First-principles data

Ni2CuAgC8N8 (space group Amm2) | rev-vdW-DF2+U (remark: another spin order may be lower) | total magnetic moment per formula unit: 2.0 μB
lanthanum niobate (LaNbO4) (space group I4_1/amd, no. 141) | PBE | total spin moment: 0.00 μB per formula unit
Co3Sn2 (space group R-3m, no. 166) | r²SCAN | total magnetic moment per formula unit: 4.07 μB
SrLuCu2Sb2 (space group P-3m1, no. 164) | r²SCAN | magnetic moment: 0.00 μB/formula unit